DFT results

orthorhombic Cu2CdSiTe2Se2 (space group Fmm2) | r2SCAN | unit cell volume (Z = 4) 802.9 Å³
rhombohedral Ga3Se3S (space group R-3m) | r2SCAN | unit cell volume (hexagonal axes) 909.7 Å³ | number of formula units Z 6 | volume per atom 21.66 Å³
WNi4Pd2Zn (space group P-4m2) | r2SCAN | unit cell volume 100.0 Å³ | number of atoms in the cell 8
rhombohedral Nb4WC5 (space group R-3m) | PBEsol | unit cell volume (hexagonal axes) 325.3 Å³ | number of formula units Z 3
orthorhombic selenium(IV) fluoride (space group P2_12_12_1) | PET-OMAD-S+D3(BJ) (machine-learned potential) | unit cell volume 318.3 Å³ | number of formula units Z 4 | volume per atom 15.91 Å³
MgZnAl2 (space group I-4m2) | r2SCAN | unit cell volume 135.4 Å³ | number of formula units Z 2
hexagonal close-packed titanium | PBE | unit cell volume 34.71 Å³ | number of atoms in the cell 2
trigonal Mo2S2SeTe (space group P3m1) | LDA | unit cell volume 114.5 Å³ | number of formula units Z 1 | volume per atom 19.08 Å³
monoclinic In2B2PSbAs2 (space group Pm) | r²SCAN+SOC | unit cell volume (8 atoms) 166.4 Å³
monoclinic diniobium pentoxide (space group P2/m) | PBE | unit cell volume (Z = 1) 98.94 Å³
Pd (space group Fm-3m) | r2SCAN | unit cell volume (4 atoms) 59.95 Å³
rhombohedral Zr2CoZn16 (space group R3m) | r2SCAN | unit cell volume (hexagonal axes) 828.8 Å³ | number of formula units Z 3